r2SCAN gives In2Ca3As4 (space group Pnnm, orthorhombic) a cell volume of 465.8 Å³ and a number of formula units Z of 2.

optB88-vdW predicts that Cu2Ag (space group P63/mmc, hexagonal) has a cell volume of 84.61 Å³ and a number of atoms in the cell of 6.

OFR2 predicts that half-Heusler RhScTe has a cell volume of 243.5 Å³ and a number of formula units Z of 4.

PET-OMat-S (machine-learned potential) predicts that NbScC2 (space group P63/mmc, hexagonal) has a cell volume (8 atoms) of 95.62 Å³.

r2SCAN gives Ga8Zn7AgSc48C16 (space group Fm-3m, cubic) a cell volume of 5760 Å³ and a number of formula units Z of 4.

r2SCAN+rVV10 predicts that C16H28N10NiO10 (space group P-1, triclinic) has a cell volume of 567.5 Å³ and a number of formula units Z of 1.

r2SCAN predicts that sodium bromide (space group Pm-3m, cubic) has a cell volume of 49.61 Å³, a number of atoms in the cell of 2 and a volume per atom of 24.80 Å³.

r2SCAN gives TlPdGd (space group P-62m, hexagonal) a cell volume of 203.6 Å³ and a number of formula units Z of 3.

r2SCAN gives RaGd2F8 (space group C2/m) a cell volume of 329.6 Å³ and a number of formula units Z of 2.

vdW-DF2 gives Bi4Mg4Rb2KCs (space group I4mm, tetragonal) a cell volume of 930.2 Å³ and a number of formula units Z of 2.

BLYP predicts that CrRbF6 (space group R-3, rhombohedral) has a cell volume (hexagonal axes) of 401.2 Å³ and a number of formula units Z of 3.

CHGNet 0.3.0 (machine-learned potential) predicts that SnSi6C7 (space group R3m, rhombohedral) has a cell volume (hexagonal axes) of 471.3 Å³ and a number of formula units Z of 3.

r2SCAN+rVV10 gives MoTa2O8 (space group Cmcm, orthorhombic) a cell volume of 607.6 Å³, a number of atoms in the cell of 44 and a volume per atom of 13.81 Å³.

r2SCAN gives ZnFeMn2 (space group P4/mmm, tetragonal) (remark: doubtful: the cell isn't fully relaxed) a cell volume of 51.60 Å³ and a number of formula units Z of 1.

r2SCAN gives fluorite-type copper dialuminide a cell volume of 188.5 Å³ and a number of formula units Z of 4.

PBEsol gives RhCuAl4 (space group P4/mmm) a cell volume of 98.09 Å³ and a number of atoms in the cell of 6.

PET-MAD-S 1.6 (machine-learned potential) gives Pb3SiS8 (space group R-3m, rhombohedral) a cell volume (hexagonal axes) of 886.4 Å³, a number of formula units Z of 3 and a volume per atom of 24.62 Å³.

r2SCAN gives Cu2Mg2La (space group C2/m, monoclinic) a cell volume (Z = 2) of 217.6 Å³.

r2SCAN predicts that bcc elemental chromium has a cell volume of 22.39 Å³ and a number of atoms in the cell of 2.

GFN1-xTB (tight binding) gives NbW3S7Se (space group P3m1) a cell volume of 205.5 Å³ and a number of formula units Z of 1.

HSE06+D3 predicts that Sc2Ba3O5I2 (space group I4/mmm, tetragonal) has a cell volume (24 atoms) of 482.2 Å³.

r2SCAN+D3(BJ)-ATM+SOC gives In2TaTi3C2 (space group P3m1, trigonal) a cell volume (8 atoms) of 119.4 Å³ and a volume per atom of 14.92 Å³.

r2SCAN+rVV10 predicts that LuB4 (space group P4/mbm) has a cell volume of 194.0 Å³ and a number of formula units Z of 4.

r2SCAN predicts that TiTaWCo9 (space group P3m1) has a cell volume of 136.2 Å³ and a number of atoms in the cell of 12.

r2SCAN+rVV10 predicts that ZnNiSb (space group F-43m) has a cell volume of 201.0 Å³ and a number of formula units Z of 4.

r2SCAN gives Pu2CeNa3S6 (space group C2/m, monoclinic) a cell volume of 581.0 Å³, a number of atoms in the cell of 24 and a volume per atom of 24.21 Å³.

SevenNet-l3i5 (machine-learned potential) predicts that NiPd2 (space group I4/mmm, tetragonal) (remark: doubtful: it relaxed to a cell whose proportions differ from the given one's by over 8%) has a cell volume of 83.62 Å³, a number of formula units Z of 2 and a volume per atom of 13.94 Å³.

HSE06+D3 predicts that NaAlP2Se6 (space group C2) has a cell volume (20 atoms) of 492.4 Å³ and a volume per atom of 24.62 Å³.

HSE06+D3(BJ) gives InSiTe3 (space group P-31m, trigonal) a cell volume of 289.9 Å³ and a number of formula units Z of 2.

PET-MAD-S 1.6 (machine-learned potential) gives SrNa4As2 (space group R-3m, rhombohedral) a cell volume (hexagonal axes, 21 atoms) of 533.2 Å³ and a volume per atom of 25.39 Å³.

r2SCAN gives ThAg2K2S4 (space group C2/m, monoclinic) a cell volume of 454.8 Å³ and a number of formula units Z of 2.

MACE-MPA-0 (machine-learned potential) predicts that platinum triiodide (space group P321, trigonal) has a cell volume (Z = 3) of 406.5 Å³.